First-principles data

Task: estimate the GGA-PBEsol result for Ag2SnBr6 (Fm-3m).
Answer: unit cell volume 1033 Å³, number of formula units Z 4 and volume per atom 28.68 Å³

Q: What does r²SCAN give for Cd5 O6 Sr1 (#12)?
A: The unit cell volume (Z = 2) is 327.0 Å³ and the volume per atom is 13.63 Å³.

Task: estimate the r²SCAN result for F4 K2 Zn1 (#227).
Answer: unit cell volume 972.2 Å³ and number of formula units Z 8

Q: What does r2SCAN+rVV10 give for C₁₆H₁₀N₄ (#2)?
A: The unit cell volume (Z = 1) is 276.9 Å³ and the volume per atom is 9.230 Å³.

Q: What does MACE-MPA-0 (machine-learned potential) give for Ge1 S2 (#43)?
A: The unit cell volume (Z = 24) is 2125 Å³ and the volume per atom is 29.51 Å³.

Q: What does GGA-PBEsol give for Al1 As7 Ga3 In3 (#160)?
A: The unit cell volume (hexagonal axes) is 1051 Å³ and the number of atoms in the cell is 42.

Task: estimate the r²SCAN result for Cd1 P8 Sn1 (#1).
Answer: unit cell volume (10 atoms) 220.9 Å³ and volume per atom 22.09 Å³

Q: What does GGA-PBEsol give for Cs2 Ge1 I6 Sn1 (#83)?
A: The unit cell volume is 428.7 Å³ and the number of atoms in the cell is 10.

Task: estimate the PBE+D3(BJ) result for S1 Se1 Zr1 (#156).
Answer: unit cell volume 69.25 Å³ and number of formula units Z 1

Task: estimate the BLYP result for Li1 S1 Se1 Tl1 (#24).
Answer: unit cell volume (Z = 4) 453.9 Å³

Task: estimate the r2SCAN+SOC result for Al1 In4 P1 Sb4 (#160).
Answer: unit cell volume (hexagonal axes, 30 atoms) 961.2 Å³ and volume per atom 32.04 Å³

Task: estimate the MACE-MPA-0+D3(BJ) (machine-learned potential) result for beta-tridymite SiO₂ (#194).
Answer: unit cell volume (12 atoms) 206.1 Å³